First-principles data

[GGA-PBEsol] YGaPbSi [P4/mmm]: conventional cell volume = 171.8 Å³, number of formula units Z = 2, volume per atom = 21.48 Å³
[r2SCAN+U] Pu2FrF8 [C2/m]: conventional cell volume (Z = 2) = 369.6 Å³, volume per atom = 16.80 Å³
[GGA-PBE] Cu2La4S3 [P-3m1]: conventional cell volume = 217.9 Å³, number of formula units Z = 1, volume per atom = 24.21 Å³
[r2SCAN+rVV10] Sn2Zn7Na2As8 [Pm]: conventional cell volume (19 atoms) = 422.6 Å³
[rigid-ion Morse (force field)] distrontium stannate [Cmce] (remark: doubtful): conventional cell volume = 420.7 Å³, number of atoms in the cell = 28
[r²SCAN] palladium: conventional cell volume (4 atoms) = 59.79 Å³, volume per atom = 14.95 Å³
[GGA-PBEsol] ZnCd2MgO4 [Cm]: conventional cell volume (16 atoms) = 220.3 Å³
[PET-OMAD-S (machine-learned potential)] Si5C3 [P-43m]: conventional cell volume (8 atoms) = 100.1 Å³
[GGA-PBE] Na4Ag2SbAs [Amm2]: conventional cell volume (16 atoms) = 402.3 Å³, volume per atom = 25.14 Å³
[r²SCAN] SnMgAgNaS4 [I-4]: conventional cell volume (Z = 2) = 397.0 Å³
[GGA-PBEsol] HfPdAgIn [F-43m]: conventional cell volume = 285.0 Å³, number of atoms in the cell = 16, volume per atom = 17.81 Å³
[r²SCAN] Sr5Al10Si14O48 [P1]: conventional cell volume (Z = 1) = 1050 Å³
[r²SCAN] CaNiGa2 [Cmcm]: conventional cell volume = 287.3 Å³, number of formula units Z = 4
[GGA-PBEsol] Pt5La [P6/mmm]: conventional cell volume = 109.5 Å³, number of atoms in the cell = 6, volume per atom = 18.24 Å³
[MACE-MPA-0 (machine-learned potential)] CuIr2Mo [I4/mmm]: conventional cell volume = 112.1 Å³, number of formula units Z = 2
[GGA-PBEsol] SnGe3O8 [Immm]: conventional cell volume = 242.9 Å³, number of formula units Z = 2
[GGA-PBEsol] CoPdB2 [Pmc21]: conventional cell volume (Z = 2) = 71.48 Å³
[GGA-PBEsol] GaRbBr6 [P1]: conventional cell volume (8 atoms) = 302.6 Å³, volume per atom = 37.83 Å³
[LAK] wurtzite indium monophosphide: conventional cell volume (Z = 2) = 106.9 Å³
[PET-OMat-S (machine-learned potential)] PdK2Se2 [Cmc2_1]: conventional cell volume = 576.0 Å³, number of atoms in the cell = 20
[r²SCAN] Co2CaSiP [I4mm]: conventional cell volume = 141.6 Å³, number of atoms in the cell = 10, volume per atom = 14.16 Å³
[LDA] ordered Ta0.75Nb0.25C [Pmmm]: conventional cell volume = 86.59 Å³, number of atoms in the cell = 8, volume per atom = 10.82 Å³
[BEEF-vdW] TiCuB [Cmcm]: conventional cell volume = 132.8 Å³, number of formula units Z = 4
[PET-OMat-S (machine-learned potential)] Al2CuRh [P4/mmm]: conventional cell volume = 53.79 Å³, number of formula units Z = 1, volume per atom = 13.45 Å³
[r²SCAN] PtFeCa2Sr2O8 [Amm2]: conventional cell volume (Z = 2) = 365.1 Å³
[r2SCAN+SOC] AgCu2Nb [P4/mmm]: conventional cell volume (Z = 1) = 58.54 Å³
[LDA] half-Heusler ScNiSb [F-43m]: conventional cell volume = 212.7 Å³, number of atoms in the cell = 12
[PET-OMAD-S (machine-learned potential)] SnIrZrLi [P-43m]: conventional cell volume (16 atoms) = 271.4 Å³
[r²SCAN] Zn4B6O12S [I-43m]: conventional cell volume = 443.0 Å³, number of formula units Z = 2, volume per atom = 9.630 Å³
[GGA-PBEsol] Y2O3 [P63/mmc]: conventional cell volume = 149.4 Å³, number of atoms in the cell = 10
[HSE] Sc3InGaN5 [Imm2]: conventional cell volume = 225.1 Å³, number of formula units Z = 2, volume per atom = 11.25 Å³
[SevenNet-0 (machine-learned potential)] RuTiBa2O6 [Fm-3m]: conventional cell volume (Z = 4) = 529.6 Å³